Simulation summary

We ran PBE on ordered Al<sub>0.25</sub>Ga<sub>0.75</sub>N (P3m1) and found that its conventional cell volume (8 atoms) is 92.53 Å³.